Nb6MoRu5 (Immm) was studied in r²SCAN, where its unscreened free-carrier plasma energy ħω_p equals 3.84 eV, its lowest of the three principal unscreened plasma energies equals 3.34 eV, its lowest plasmon excitation energy equals 10.58 eV, its solar-weighted absorptance of an optically thick sample equals 37 %, its light transmittance τ_v of a 10 nm layer equals 11 % and its width of the hyperbolic region equals 0.00 eV.
Sc6Pd5Ge (Immm, #71) was studied in r²SCAN, where its unscreened free-carrier plasma energy ħω_p equals 4.41 eV, its lowest of the three principal unscreened plasma energies equals 4.07 eV, its lowest plasmon excitation energy equals 12.38 eV, its plasmonic quality factor −ε_1/ε_2 at 633 nm equals 0.57, its solar-weighted absorptance of an optically thick sample equals 41 % and its light transmittance τ_v of a 10 nm layer equals 55 %.
Within r²SCAN, Zr3Cu4Si6 (I4/mmm, #139) is found to have an unscreened free-carrier plasma energy ħω_p of 3.55 eV, a lowest of the three principal unscreened plasma energies of 2.30 eV, a lowest plasmon excitation energy of 18.54 eV, a solar-weighted absorptance of an optically thick sample of 43 %, a light transmittance τ_v of a 10 nm layer of 22 % and a width of the hyperbolic region of 0.00 eV.
SrCu2GaSi (Imm2, #44) was studied in r²SCAN, where its unscreened free-carrier plasma energy ħω_p equals 5.09 eV, its lowest of the three principal unscreened plasma energies equals 4.49 eV, its lowest plasmon excitation energy equals 13.49 eV, its solar-weighted absorptance of an optically thick sample equals 43 %, its light transmittance τ_v of a 10 nm layer equals 22 % and its width of the hyperbolic region equals 0.00 eV.
ZrAu2Zn2 (Cmcm, #63) was studied in r²SCAN, where its unscreened free-carrier plasma energy ħω_p equals 4.39 eV, its lowest of the three principal unscreened plasma energies equals 3.27 eV, its lowest plasmon excitation energy equals 12.67 eV, its solar-weighted absorptance of an optically thick sample equals 42 %, its light transmittance τ_v of a 10 nm layer equals 24 % and its width of the hyperbolic region equals 0.00 eV.
Within r²SCAN, Sc3IrAl3Ge2 (P-62m, #189) is found to have an unscreened free-carrier plasma energy ħω_p of 2.78 eV, a lowest of the three principal unscreened plasma energies of 2.64 eV, a lowest plasmon excitation energy of 16.64 eV, a solar-weighted absorptance of an optically thick sample of 52 %, a light transmittance τ_v of a 10 nm layer of 22 % and a width of the hyperbolic region of 0.00 eV.
AgNiSe2 (P63/mmc, #194) was studied in r²SCAN, where its unscreened free-carrier plasma energy ħω_p equals 2.56 eV, its lowest of the three principal unscreened plasma energies equals 0.42 eV, its lowest plasmon excitation energy equals 17.39 eV, its solar-weighted absorptance of an optically thick sample equals 57 %, its light transmittance τ_v of a 10 nm layer equals 34 % and its width of the hyperbolic region equals 0.04 eV.
Within r²SCAN, ScHfBi (I4/mmm, #139) is found to have an unscreened free-carrier plasma energy ħω_p of 3.51 eV, a lowest of the three principal unscreened plasma energies of 2.79 eV, a lowest plasmon excitation energy of 15.14 eV, a solar-weighted absorptance of an optically thick sample of 50 %, a light transmittance τ_v of a 10 nm layer of 39 % and a width of the hyperbolic region of 0.00 eV.
Within r²SCAN, Sc2ZrAg (Imm2, #44) is found to have an unscreened free-carrier plasma energy ħω_p of 2.67 eV, a lowest of the three principal unscreened plasma energies of 1.90 eV, a lowest plasmon excitation energy of 4.94 eV, a width of the transparent region above the plasmon frequency of 0.00 eV, a plasmonic quality factor −ε_1/ε_2 at 633 nm of 0.11 and a solar-weighted absorptance of an optically thick sample of 41 %.
Within r²SCAN, LaNiSi (P-6m2) is found to have an unscreened free-carrier plasma energy ħω_p of 4.10 eV, a lowest of the three principal unscreened plasma energies of 2.08 eV, a lowest plasmon excitation energy of 13.60 eV, a plasmonic quality factor −ε_1/ε_2 at 633 nm of 0.06, a solar-weighted absorptance of an optically thick sample of 41 % and a light transmittance τ_v of a 10 nm layer of 36 %.
Within r²SCAN, Pd2Pt5Al (I4/mmm, #139) is found to have an unscreened free-carrier plasma energy ħω_p of 4.56 eV, a lowest of the three principal unscreened plasma energies of 2.59 eV, a lowest plasmon excitation energy of 21.88 eV, a plasmonic quality factor −ε_1/ε_2 at 633 nm of 0.61, a solar-weighted absorptance of an optically thick sample of 28 % and a light transmittance τ_v of a 10 nm layer of 16 %.
Within r²SCAN, Ba2MgGa2 (C2/m, #12) is found to have an unscreened free-carrier plasma energy ħω_p of 2.14 eV, a lowest of the three principal unscreened plasma energies of 1.80 eV, a lowest plasmon excitation energy of 9.95 eV, a solar-weighted absorptance of an optically thick sample of 48 %, a light transmittance τ_v of a 10 nm layer of 27 % and a width of the hyperbolic region of 0.00 eV.
Within r2SCAN+rVV10, La5As4Te (Immm, #71) is found to have an unscreened free-carrier plasma energy ħω_p of 2.79 eV, a lowest of the three principal unscreened plasma energies of 2.46 eV, a lowest plasmon excitation energy of 0.92 eV, an onset of interband transitions of 1.41 eV, a width of the transparent region above the plasmon frequency of 0.50 eV and a solar-weighted absorptance of an optically thick sample of 67 %.
Within r²SCAN, La2Zn2In3 (Cmcm, #63) is found to have an unscreened free-carrier plasma energy ħω_p of 2.45 eV, a lowest of the three principal unscreened plasma energies of 1.77 eV, a lowest plasmon excitation energy of 11.87 eV, a plasmonic quality factor −ε_1/ε_2 at 633 nm of 0.02, a solar-weighted absorptance of an optically thick sample of 42 % and a light transmittance τ_v of a 10 nm layer of 19 %.
NbAl (P4/mmm) was studied in r²SCAN, where its unscreened free-carrier plasma energy ħω_p equals 6.06 eV, its lowest of the three principal unscreened plasma energies equals 5.62 eV, its lowest plasmon excitation energy equals 16.63 eV, its plasmonic quality factor −ε_1/ε_2 at 633 nm equals 0.29, its solar-weighted absorptance of an optically thick sample equals 36 % and its light transmittance τ_v of a 10 nm layer equals 28 %.
Ni5InAs (P4/mmm, #123) was studied in r²SCAN, where its unscreened free-carrier plasma energy ħω_p equals 2.82 eV, its lowest of the three principal unscreened plasma energies equals 2.66 eV, its lowest plasmon excitation energy equals 14.90 eV, its plasmonic quality factor −ε_1/ε_2 at 633 nm equals 0.46, its solar-weighted absorptance of an optically thick sample equals 36 % and its light transmittance τ_v of a 10 nm layer equals 27 %.